Computed values

crystal	space group	system	theory	average volume per atom [Å^3/atom]
Pt2IrCu3	P4/mmm	-	r²SCAN+D3(BJ)	13.1
La3Rh2Zn2Si4	Immm	-	DFT (r2SCAN)	20.3
NaMoIn2F6	P4/mmm	P4/mmm order with 67% unlike pairs	MACE-MPA-0 (machine-learned potential)	17.7
ordered BaSe0.25S0.75	Cmmm	-	r²SCAN+rVV10	33.5
CsMn4S8	R-3m	-	r²SCAN+rVV10	25.9
EuMg6In2	P4/mmm	-	PET-OMat-S (machine-learned potential)	25.6
PtAg15	P-6m2	-	hybrid DFT (HSE06)	17.6
Ir2CrAl	P4/mmm	-	DFT (r2SCAN)	13.6